Simulation summary

Compound & Space group & Functional & Remark & Total magnetic moment per formula unit [μB] \\
\hline
Co2PdPt & P2_1/m, #11 & r2SCAN & another spin order may be lower & 4.54 \\